r2SCAN run on Hf2Nb2CoNiGe4 in Cm finished: cell volume V = 312.5 Å³, number of formula units Z = 2
PBEsol run on Hf8NiPd in P4/mmm finished: cell volume V = 194.9 Å³, number of atoms in the cell = 10
r²SCAN+U run on Bi2MnHfO6 in R3 finished: cell volume V (hexagonal axes, Z = 3) = 423.3 Å³
EAM (force field) run on Al2Cu in Pmmm finished: cell volume V (Z = 2) = 82.86 Å³